First-principles data

Au3AgZn2 (P4/mmm) by r2SCAN+rVV10 → volume of the conventional unit cell (6 atoms) 95.66 Å³
NiAsSe (Pmn21) by r2SCAN+rVV10 → unit cell volume (6 atoms) 101.6 Å³